{"compound": "cubic CdMg3Se4", "space_group": "P-43m, #215", "system": "anion: Se", "method": "r²SCAN+rVV10", "energy of hydrolysis to H2Se [eV per H₂O]": -0.40}